In experiments on FeBO3 (trigonal, R-3c), the density is 4.28 g/cm³ (298 K, X-ray density).
Q: What does r²SCAN+U give for FeBO3 (ferric borate) (Pnma)?
A: The ρ_calc is 4.10 g/cm^3 and the decomposition energy ΔE_d (compound minus competing phases) is 38 meV per atom.

Task: estimate the r2SCAN meta-GGA result for NaPSn (P63mc).
Answer: ρ_calc 3.73 g/cm^3